Calculated properties

Within SevenNet-l3i5 (machine-learned potential), MnFe3Al2B4 (space group Cm) is found to have a volume of the conventional unit cell of 182.9 Å³ and a number of atoms in the cell of 20.

CdIn2GeSb2As2 (space group Fmm2) was studied in r2SCAN, where its conventional cell volume (Z = 4) equals 962.1 Å³.

Tl4WO5 (space group P21) was studied in r2SCAN, where its unit cell volume (20 atoms) equals 495.0 Å³ and its volume per atom equals 24.75 Å³.

LuPtCd2 (space group P4/mmm) was studied in PET-OMat-S (machine-learned potential), where its unit-cell volume equals 83.54 Å³, its number of atoms in the cell equals 4 and its volume per atom equals 20.88 Å³.

Cd2Mg2STe3 (space group Amm2) was studied in PET-MAD-S 1.6 (machine-learned potential), where its unit-cell volume equals 504.7 Å³ and its number of formula units Z equals 2.

tetraindium tritelluride (In4Te3) (space group Pnnm) was studied in vdW-DF3-opt2, where its cell volume (Z = 4) equals 904.1 Å³ and its volume per atom equals 32.29 Å³.

ordered ZrS1.5Se0.5 (space group C2/m) was studied in HSE06+D3, where its volume of the conventional unit cell equals 590.5 Å³ and its number of atoms in the cell equals 24.

Within r²SCAN+rVV10, Ge2SeS (space group P21) is found to have a cell volume V of 201.4 Å³ and a number of formula units Z of 2.

Zr2ScPt3Pd3In3 (space group Imm2) was studied in PBEsol, where its cell volume equals 418.2 Å³, its number of formula units Z equals 2 and its volume per atom equals 17.42 Å³.

Sr15BiGe16O48 (space group I4mm) was studied in r2SCAN, where its unit cell volume (Z = 2) equals 1779 Å³.

blue gold (AuIn2) was studied in PBEsol, where its unit-cell volume equals 277.5 Å³, its number of formula units Z equals 4 and its volume per atom equals 23.12 Å³.

Within SCAN, InAl3Sb4 (space group P-4m2) is found to have a volume of the conventional unit cell of 244.8 Å³ and a number of formula units Z of 1.